DFT results

crystal; space group; case; method; remark; result
CdS(110) [F-43m]/Nd2O2Te(103) [I4/mmm] junction; -; -; r2SCAN+rVV10; -; "ideal work of separation 0.72 J/m^2; minimum atom–atom distance between film and substrate 2.23 Å; interface dipole potential step ΔV 0.77 eV"
KPaTe2; R-3m, #166; -; HSE06; -; computed band gap 0.00 eV
Na4Ra3P4; Immm, #71; -; r2SCAN+rVV10; -; "electron density-of-states effective mass 1.3 m_0; Nc at 300 K 3.8e+19 per cm³; ΔE to next CB 1.01 eV; effective hole mass 0.72 m_0; effective hole mass for density of states calculations 1.2 m_0; VB effective density of states at 300 K 3.1e+19 per cm³"
Hf2CoCuGe2; P3m1; -; r2SCAN; -; "modulus of elasticity in shear 91 GPa; Young's modulus 227 GPa"
NbMn4In; F-43m, #216; -; r2SCAN; -; "occupation n_4d per Nb atom 4.5; occupied Nb 4d band center relative to the Fermi level -2.21 eV; occupation n_3d per Mn atom 5.8; occupied Mn 3d band center relative to the Fermi level -2.49 eV; occupation n_5s per In atom 1.2; occupied In 5s band center relative to the Fermi level -6.98 eV"
ZrSnTe4; Cmc21, #36; -; r2SCAN+rVV10; -; "bulk modulus divided by modulus of rigidity 1.52; longitudinal sound velocity 2.78 km s⁻¹; S-wave velocity VS 1.65 km s⁻¹; Debye-averaged speed of sound 1.82 km s⁻¹; Debye temperature 171 K; minimal lattice thermal conductivity (k_min) 0.34 W/mK"
SrLiSbTe3; P21/m, #11; -; r2SCAN; -; effective mass of electrons 0.21 m_0
Nb6C3N; R3, #146; -; r2SCAN; -; "average net Bader charge per Nb atom 1.25 e; average net Bader charge per C atom -1.91 e; average net Bader charge per N atom -1.76 e"
Pd3SbTe; Pmc21, #26; -; r2SCAN; -; "λ_dip (reflectance) 660 nm; reflectivity at the bottom of the spectral dip 56 %"
Sr2Ag2Au; C2/m, #12; -; r2SCAN; -; bulk resistivity times mean free path along the axis where the product is largest 32.1 ×10⁻¹⁶ Ω m²
Rh3CuGa4; I4/mmm, #139; -; r2SCAN; -; "width of the hyperbolic region 0.00 eV; mean imaginary dielectric constant ε₂ due to interband transitions at wavelengths of 800 to 2500 nm 39"
PdAgZnTl; F-43m, #216; -; PBEsol; -; volume 17.0 Å³/atom
V3Ir4Al8; Pm-3m, #221; -; r2SCAN; metallic, and in good metals electrons carry most of the heat; "bulk modulus divided by modulus of rigidity 1.85; longitudinal sound velocity 5.93 km s⁻¹; S-wave velocity VS 3.33 km s⁻¹; Debye-averaged speed of sound 3.70 km s⁻¹; Debye temperature 452 K; minimal lattice thermal conductivity (k_min) 1.2 W/mK"
Ru3Cu2Ag; P3m1, #156; -; PBEsol; -; "density of electronic states g(E) within roughly 0.2 eV on either side of the Fermi level 1.042 states/eV per atom; spin polarisation in the vicinity of the Fermi level -1.10 %; Voigt–Reuss–Hill shear modulus 88.30 GPa; modulus of elasticity (Hill average) 233.7 GPa; elastic stiffness coefficient c11 399.9 GPa; elastic stiffness coefficient c12 189.8 GPa"
Ti4VMo3C8; R-3m, #166; -; PBEsol; -; volume 9.8 Å³/atom
MgRhSi; P4/nmm, #129; -; r2SCAN; -; "imaginary part of the interband dielectric function at 0.5 eV 30; imaginary part of the interband dielectric function at 0.75 eV 17; imaginary part of the interband dielectric function at 1 eV 17; imaginary part of the interband dielectric function at 1.25 eV 19; imaginary part of the interband dielectric function at 1.5 eV 19; imaginary part of the interband dielectric function at 2 eV 15"
FrNbOBr4; C2; -; r2SCAN+rVV10; -; effective mass of electrons 2.90 m_0
alpha-quartz silica; -; H_i–O_i pair; HSE06; -; "association energy (positive = bound) for Fermi level at the valence band maximum -0.69 eV; association energy (positive = bound) for Fermi level in the middle of the gap 3.14 eV; association energy (positive = bound) for Fermi level at the conduction band minimum -1.26 eV; association energy (positive = bound) for neutral pair from neutral constituents 3.70 eV"
La3YO6; Ia-3, #206; free holes; HSE06 with spin–orbit coupling; -; "Seebeck coefficient S at T = 900 K and doping concentration 1e+18 cm⁻³ 764 μV/K; Seebeck coefficient S at T = 900 K and doping concentration 1e+19 cm⁻³ 565 μV/K; Seebeck coefficient S at T = 900 K and doping concentration 1e+20 cm⁻³ 369 μV/K; Seebeck coefficient S at T = 900 K and doping concentration 1e+21 cm⁻³ 186 μV/K"
trirutile magnesium antimonate; -; T/K = 300; r2SCAN; -; "wavenumber below which modes carry 50% of the heat in a polycrystal with 100 nm grains 119 cm^-1; wavenumber below which modes carry 90% of the heat in a polycrystal with 100 nm grains 286 cm^-1"
Hf2TaS2Se4; P3m1, #156; -; r2SCAN+rVV10; -; "lattice parameter a 3.625 Å; c-axis lattice parameter 18.34 Å; ρ_calc 7.300 g cm⁻³; mean NN distance 2.586 Å; shortest S–neighbor distance in the first coordination shell 2.510 Å; longest S bond length in the first coordination shell 2.525 Å"
MgCoO2; Pmmm, #47; -; PBEsol+DMFT; -; "max. long-lived d moment (PM state) 2.856 μ_B; largest instantaneous d-shell moment m_inst 2.880 μ_B"
BaCu2Ga; R-3m, #166; -; SevenNet-l3i5 (machine-learned potential); -; volume 23.1 Å³/atom
HoCu4Ag; F-43m, #216; -; r2SCAN; -; "reflectance (λ = 450 nm) 53 %; reflectance (λ = 550 nm) 62 %; reflectance (λ = 633 nm) 57 %; reflectance (λ = 650 nm) 55 %"